With r²SCAN+rVV10, we obtain for LiInSe2 (lithium indium selenide) [P-4m2] a magnetic moment of 0.00 μB per formula unit.
Calculations on CoFeSe4 (cobalt iron selenide) [P2/m] with r²SCAN+rVV10 yield a magnetic moment of 0.00 μB per formula unit.
Calculations on KSr23Zr4O32 (potassium strontium zirconium oxide) [Cmmm] with r²SCAN0 (remark: the magnetic order is undecided) yield a total spin moment of 1.00 μB/formula unit.
Calculations on the Co-Cu compound CoCu [P-6m2] with PBE yield a magnetic moment of 1.57 μB/formula unit.
Calculations on Li10Cu2O7 (lithium copper oxide) [I-4m2] with r2SCAN yield a total spin moment of 0.00 μB/formula unit.
With r²SCAN+rVV10, we obtain for Cu3NbTe4 (copper niobium telluride) [P-42m] a magnetic moment of 0.00 μB per formula unit.
Calculations on CrO (chromium monoxide) [P42/mmc] with HSE06 yield a net moment per formula unit of 0.00 μB.
With r2SCAN, we obtain for ScTi2VB8 [Fmmm] a net magnetic moment per f.u. of 0.00 μB.
Calculations on Sr2BiVO6 (strontium bismuth vanadium oxide) [Cmc21] with r2SCAN yield a magnetic moment of 0.00 μB/formula unit.
With r2SCAN, we obtain for ZrCu3Si2 (zirconium copper silicide) [C2/m] a total spin moment per formula unit of 0.00 μB.
With r²SCAN+U, we obtain for La2CoO4 [Ibam] (remark: the magnetic order is undecided) a total magnetic moment of 3.00 μB/formula unit.
Calculations on YFeO3 [P63cm] with r²SCAN+U (remark: the magnetic order is undecided) yield a magnetic moment of 0.00 μB per formula unit.